Simulation summary

When CaFeO8P2Sr in P-1 (300 K) is calculated with r2SCAN+U, the phononic part of the thermal conductivity is 2.1 W/(m·K), the isotopically pure κ_ph is 2.1 W/(m·K), the phonon thermal conductivity for a grain size of 100 nm is 1.7 W/(m·K), the thermal diffusivity due to phonons is 0.92 mm²/s, the volumetric heat capacity at constant volume is 2.26 MJ/(m³ K) and the heat-capacity-weighted anharmonic phonon linewidth as a percentage of frequency is 2.9. When AgCuF6 in R-3 (300 K) is calculated with r²SCAN, the phononic part of the thermal conductivity is 9.3 W/(m·K), the isotopically pure κ_ph is 9.3 W/(m·K), the phonon thermal conductivity for a grain size of 100 nm is 6.6 W/(m·K), the thermal diffusivity due to phonons is 3.3 mm²/s, the volumetric heat capacity at constant volume is 2.80 MJ/(m³ K) and the heat-capacity-weighted anharmonic phonon linewidth as a percentage of frequency is 1.9. We ran r2SCAN+U on CrO3W in P21/c (300 K) and found that its phononic part of the thermal conductivity is 10 W/(m·K), its isotopically pure κ_ph is 10 W/(m·K), its phonon thermal conductivity for a grain size of 100 nm is 6.0 W/(m·K), its thermal diffusivity due to phonons is 3.6 mm²/s, its volumetric heat capacity at constant volume is 2.83 MJ/(m³ K) and its heat-capacity-weighted anharmonic phonon linewidth as a percentage of frequency is 1.4. When silicon ditelluride in I-42d (300 K) is calculated with r2SCAN+rVV10, the phononic part of the thermal conductivity is 3.2 W/(m·K), the isotopically pure κ_ph is 3.3 W/(m·K), the phonon thermal conductivity for a grain size of 100 nm is 2.3 W/(m·K), the thermal diffusivity due to phonons is 2.8 mm²/s, the volumetric heat capacity at constant volume is 1.15 MJ/(m³ K) and the heat-capacity-weighted anharmonic phonon linewidth as a percentage of frequency is 0.74. We ran r²SCAN on HfGa2-type Al2Ti (600 K) (remark: metallic, and in good metals electrons carry most of the heat; by r2SCAN, their part is 43 W/(m K) at 300 K; the lattice part leaves out scattering by electrons, so may be too high) and found that its lattice thermal conductivity (κ_l) along [100] is 11 W/(m·K), its b-axis lattice thermal conductivity is 11 W/(m·K) and its phonon thermal conductivity parallel to c is 7.7 W/(m·K). We ran r2SCAN+U on BaMn2(P2O7)2 in P-1 (at 600 K) and found that its lattice thermal conductivity (κ_l) along [100] is 2.1 W/(m·K), its b-axis lattice thermal conductivity is 2.1 W/(m·K) and its phonon thermal conductivity parallel to c is 1.3 W/(m·K). We ran r²SCAN on 4H-zinc selenide in P63mc (300 K) and found that its lattice thermal conductivity (κ_l) along [100] is 16 W/(m·K), its b-axis lattice thermal conductivity is 16 W/(m·K) and its phonon thermal conductivity parallel to c is 15 W/(m·K). When ZnSe (F-43m) is measured, the thermal conductivity is 18 W/(m K) (polycrystal, CVD). When ZnSe (sphalerite, F-43m) is measured, the thermal conductivity is 19 W/(m K). When AlCu2GaSe4 in I-42m (300 K) is calculated with r²SCAN, the phononic part of the thermal conductivity is 7.0 W/(m·K), the isotopically pure κ_ph is 7.1 W/(m·K), the phonon thermal conductivity for a grain size of 100 nm is 3.1 W/(m·K), the thermal diffusivity due to phonons is 3.9 mm²/s, the volumetric heat capacity at constant volume is 1.78 MJ/(m³ K) and the heat-capacity-weighted anharmonic phonon linewidth as a percentage of frequency is 1.7. We ran r²SCAN on octalithium silicate in P63cm (600 K) and found that its phononic part of the thermal conductivity is 4.4 W/(m·K), its isotopically pure κ_ph is 4.4 W/(m·K), its phonon thermal conductivity for a grain size of 100 nm is 3.8 W/(m·K), its thermal diffusivity due to phonons is 1.1 mm²/s, its volumetric heat capacity at constant volume is 4.17 MJ/(m³ K) and its heat-capacity-weighted anharmonic phonon linewidth as a percentage of frequency is 5.2. When perovskite thulium orthochromite (600 K) is calculated with r2SCAN+U, the lattice thermal conductivity (κ_l) along [100] is 4.4 W/(m·K), the b-axis lattice thermal conductivity is 3.7 W/(m·K) and the phonon thermal conductivity parallel to c is 4.0 W/(m·K). When Ni9O10Zn in P-1 (600 K) is calculated with r2SCAN+U, the lattice thermal conductivity (κ_l) along [100] is 9.7 W/(m·K), the b-axis lattice thermal conductivity is 10 W/(m·K) and the phonon thermal conductivity parallel to c is 9.2 W/(m·K). We ran r2SCAN+U on Co2F6Zn in P-31m (300 K) and found that its phononic part of the thermal conductivity is 6.2 W/(m·K), its isotopically pure κ_ph is 6.2 W/(m·K), its phonon thermal conductivity for a grain size of 100 nm is 4.7 W/(m·K), its thermal diffusivity due to phonons is 2.0 mm²/s, its volumetric heat capacity at constant volume is 3.13 MJ/(m³ K) and its heat-capacity-weighted anharmonic phonon linewidth as a percentage of frequency is 2.6. We ran r²SCAN on FePSe in P21/c (at 300 K) and found that its phononic part of the thermal conductivity is 30 W/(m·K), its isotopically pure κ_ph is 33 W/(m·K), its phonon thermal conductivity for a grain size of 100 nm is 16 W/(m·K), its thermal diffusivity due to phonons is 12 mm²/s, its volumetric heat capacity at constant volume is 2.47 MJ/(m³ K) and its heat-capacity-weighted anharmonic phonon linewidth as a percentage of frequency is 0.20. We ran r²SCAN on SrPdVO5 in P-1 (at 600 K) and found that its lattice thermal conductivity (κ_l) along [100] is 1.9 W/(m·K), its b-axis lattice thermal conductivity is 2.0 W/(m·K) and its phonon thermal conductivity parallel to c is 2.9 W/(m·K). When calcite-type vanadium borate (300 K) is calculated with r2SCAN+U, the phononic part of the thermal conductivity is 32 W/(m·K), the isotopically pure κ_ph is 32 W/(m·K), the phonon thermal conductivity for a grain size of 100 nm is 21 W/(m·K), the thermal diffusivity due to phonons is 11 mm²/s, the volumetric heat capacity at constant volume is 2.80 MJ/(m³ K) and the heat-capacity-weighted anharmonic phonon linewidth as a percentage of frequency is 0.57. We ran r²SCAN on Ga5HO8 in P63mc (300 K) and found that its phononic part of the thermal conductivity is 6.7 W/(m·K), its isotopically pure κ_ph is 6.7 W/(m·K), its phonon thermal conductivity for a grain size of 100 nm is 4.5 W/(m·K), its thermal diffusivity due to phonons is 2.2 mm²/s, its volumetric heat capacity at constant volume is 3.08 MJ/(m³ K) and its heat-capacity-weighted anharmonic phonon linewidth as a percentage of frequency is 3.0. We ran r²SCAN on MgMnSc4S8 in R3m (at 600 K) and found that its lattice thermal conductivity (κ_l) along [100] is 2.5 W/(m·K), its b-axis lattice thermal conductivity is 2.5 W/(m·K) and its phonon thermal conductivity parallel to c is 2.1 W/(m·K). We ran r2SCAN+U on LiCaNiF6 in P-31c (at 300 K) and found that its lattice thermal conductivity (κ_l) along [100] is 3.5 W/(m·K), its b-axis lattice thermal conductivity is 3.5 W/(m·K) and its phonon thermal conductivity parallel to c is 3.5 W/(m·K). When As3Sr2Zn2 in C2/m (300 K) is calculated with r²SCAN, the phononic part of the thermal conductivity is 2.2 W/(m·K), the isotopically pure κ_ph is 2.2 W/(m·K), the phonon thermal conductivity for a grain size of 100 nm is 1.7 W/(m·K), the thermal diffusivity due to phonons is 1.3 mm²/s, the volumetric heat capacity at constant volume is 1.66 MJ/(m³ K) and the heat-capacity-weighted anharmonic phonon linewidth as a percentage of frequency is 2.1. We ran r2SCAN+rVV10 on Cs4Pa3S12U in Im-3m (600 K) and found that its phononic part of the thermal conductivity is 1.5 W/(m·K), its isotopically pure κ_ph is 1.5 W/(m·K), its phonon thermal conductivity for a grain size of 100 nm is 1.4 W/(m·K), its thermal diffusivity due to phonons is 1.1 mm²/s, its volumetric heat capacity at constant volume is 1.41 MJ/(m³ K) and its heat-capacity-weighted anharmonic phonon linewidth as a percentage of frequency is 7.4. We ran r²SCAN on Cu3NbSeS3 in R3m (at 600 K) and found that its phononic part of the thermal conductivity is 2.2 W/(m·K), its isotopically pure κ_ph is 2.2 W/(m·K), its phonon thermal conductivity for a grain size of 100 nm is 1.5 W/(m·K), its thermal diffusivity due to phonons is 1.1 mm²/s, its volumetric heat capacity at constant volume is 1.91 MJ/(m³ K) and its heat-capacity-weighted anharmonic phonon linewidth as a percentage of frequency is 6.0. When dysprosium tungstate in C2/c (600 K) is calculated with r²SCAN, the phononic part of the thermal conductivity is 1.3 W/(m·K), the isotopically pure κ_ph is 1.3 W/(m·K), the phonon thermal conductivity for a grain size of 100 nm is 1.2 W/(m·K), the thermal diffusivity due to phonons is 0.46 mm²/s, the volumetric heat capacity at constant volume is 2.80 MJ/(m³ K) and the heat-capacity-weighted anharmonic phonon linewidth as a percentage of frequency is 5.5. When kotoite-type magnesium orthoborate (600 K) is calculated with r²SCAN, the lattice thermal conductivity (κ_l) along [100] is 6.6 W/(m·K), the b-axis lattice thermal conductivity is 6.1 W/(m·K) and the phonon thermal conductivity parallel to c is 5.1 W/(m·K). We ran r²SCAN on Al4GeO8 in C2/m (300 K) and found that its lattice thermal conductivity (κ_l) along [100] is 16 W/(m·K), its b-axis lattice thermal conductivity is 41 W/(m·K) and its phonon thermal conductivity parallel to c is 20 W/(m·K).